1. intermetallic FeNi7 (space group P-6m2): HSE06 conventional cell volume 88.74 Å³, number of atoms in the cell 8, volume per atom 11.09 Å³